DFT results

1. Ce2 I2 Ni1 Si1 (#156): r2SCAN+rVV10 unit cell volume (6 atoms) 174.6 Å³
2. Ir-Co compound IrCo4 (#12): SevenNet-l3i5 (machine-learned potential) unit cell volume (10 atoms) 116.7 Å³, volume per atom 11.67 Å³
3. Pd-Zn-Al compound PdZnAl (#216): PBE unit cell volume 210.2 Å³, number of atoms in the cell 12, volume per atom 17.52 Å³
4. O5 Te1 Tl1 V1 (#33): r2SCAN unit cell volume (Z = 4) 497.9 Å³, volume per atom 15.56 Å³
5. BaMg4Te4S (P213): r2SCAN+rVV10 unit cell volume 1337 Å³, number of formula units Z 4
6. Pb4 S1 Se1 Te2 (#160): MACE-MPA-0 (machine-learned potential) unit cell volume (hexagonal axes, 24 atoms) 767.4 Å³, volume per atom 31.97 Å³
7. Ru-Zn-Ga compound Ru4ZnGa5 (#123): r2SCAN unit cell volume 137.4 Å³, number of formula units Z 1
8. Na3VTe4 (I-43m): vdW-DF3-opt2 unit cell volume 477.7 Å³, number of formula units Z 2
9. rock-salt YbTe: vdW-DF2 unit cell volume 275.3 Å³, number of atoms in the cell 8, volume per atom 34.41 Å³
10. mercury tin fluoride (Hg2SnF6) (#2): rev-vdW-DF2 unit cell volume (Z = 1) 152.2 Å³, volume per atom 16.91 Å³
11. barium iron zirconium oxide (BaFe2ZrO6) (#146): CHGNet 0.3.0 (machine-learned potential) unit cell volume (hexagonal axes) 389.8 Å³, number of atoms in the cell 30, volume per atom 12.99 Å³
12. strontium rhodium gold carbide (Sr2RhAuC) (#123): PBEsol unit cell volume (5 atoms) 111.3 Å³
13. RbTlSb2S4 (C2): MACE-MPA-0 (machine-learned potential) (remark: doubtful: it relaxed to a cell whose proportions differ from the given one's by over 8%) unit cell volume (16 atoms) 530.5 Å³
14. RbK3Li12Si4O16 (I4/m): r2SCAN unit cell volume 787.7 Å³, number of atoms in the cell 72
15. Mn-Co compound MnCo5 (#65): r2SCAN unit cell volume 135.8 Å³, number of atoms in the cell 12, volume per atom 11.32 Å³
16. Ta3Nb2MoC6 (P3m1): PBEsol unit cell volume 130.2 Å³, number of atoms in the cell 12